Computed values

[RPBE] fcc Au, (111) surface, slab: large: H adsorption energy (RPBE) = 0.30 eV, Cl adsorption energy (RPBE) = 0.18 eV, ΔE_H* − ΔE_Cl* (RPBE) = 0.12 eV
[r2SCAN] MnRhIr2 (space group P4/mmm): DOS at the Fermi level = 0.94 per eV per atom
[r²SCAN+rVV10] TlSbP2Se6 (space group P21): G-modulus = 10 GPa, Young's modulus E = 26 GPa
[r2SCAN] perovskite RbPdF3: mean Bader effective charge Q_B of Rb = 0.91 e, mean Bader effective charge Q_B of Pd = 1.28 e, mean Bader effective charge Q_B of F = -0.73 e